CuAl(001) covered by YGa<sub>2</sub>(0001) / r2SCAN+rVV10 / work of separation 2.92 J/m^2 / closest atomic contact across the interface 2.59 angstrom / contact potential V<sub>c</sub> -0.57 eV
CdP<sub>2</sub>(100) covered by ZnSe(110), fit 2 / r2SCAN+rVV10 / work of separation 0.327 J/m^2 / closest atomic contact across the interface 2.48 angstrom / interface dipole (ID) 0.215 eV